{"formula": "Hf2Mo3B4", "sg": "Pnma", "xc": "r²SCAN", "states at the Fermi level per eV per atom of its element (Hf 5d)": 0.23, "states at the Fermi level per eV per atom of its element (Mo 4d)": 0.40, "states at the Fermi level per eV per atom of its element (B 2p)": 0.055}
{"formula": "trigonal Tl3CaNi2F9", "sg": "P-3m1, no. 164", "xc": "r2SCAN+U", "energy above hull [meV/atom]": 8, "density [g/cm³]": 7.04, "formation energy with spin-orbit coupling [eV/atom]": -2.512}
{"formula": "NiAs-type CrTe", "sg": "P63/mmc", "xc": "r²SCAN", "interband ε2 (3 eV)": 4.3, "interband ε2 (5 eV)": 7.2}
{"formula": "trigonal La7Y2", "sg": "P-31m, no. 162", "xc": "r²SCAN", "plasma frequency [eV]": 2.58, "rms Fermi velocity [×10⁵ m/s]": 2.93, "resistivity times mean free path [×10⁻¹⁶ Ω m²]": 24.1, "lowest plasma frequency [eV]": 2.56, "highest plasma frequency [eV]": 2.59, "resistivity times mean free path along best axis [×10⁻¹⁶ Ω m²]": 24.0}
{"formula": "alpha-strontium metatantalate", "case": "O 1s", "xc": "HSE", "binding energy from the valence band top [eV]": 526.34}
{"formula": "rhombohedral Mg7Al10", "sg": "R-3m, no. 166", "xc": "r²SCAN", "states at the Fermi level per eV per atom of its element (Al 3p)": 0.32}
{"formula": "NiCu2Al2", "sg": "C2/c", "xc": "r²SCAN", "reflectance (450 nm) [%]": 51, "reflectance (550 nm) [%]": 47, "reflectance (633 nm) [%]": 44, "reflectance (650 nm) [%]": 45}
{"formula": "LaAg2Ga", "sg": "Amm2", "xc": "r²SCAN", "colour CIELAB (L*)": 82, "colour CIELAB (a*)": -3, "colour CIELAB (b*)": 7, "colour CIELAB (C*)": 7}
{"formula": "hexagonal VCu2", "sg": "P6/mmm, no. 191", "xc": "SevenNet-0 (machine-learned potential)", "bulk modulus [GPa]": 170}
{"formula": "trigonal indium(III) selenide", "sg": "P-3m1, no. 164", "lab value": "In2Se3 (phase not stated): smallest direct gap 1.42 eV (direct)", "xc": "HSE", "calculated least direct gap [eV]": 1.17}
{"formula": "YMnSe3", "sg": "Pnma", "xc": "r²SCAN", "log moment slope with log volume": 0.44, "hydrostatic bulk modulus [GPa]": 72.4}
{"formula": "monoclinic InSbS", "sg": "C2/m, no. 12", "case": "substitutional bromine on the sulfur site", "xc": "HSE", "remark": "further charges may be stable", "transition level above valence band (+1/-1) [eV]": 1.17, "transition level below conduction band (+1/-1) [eV]": 0.24}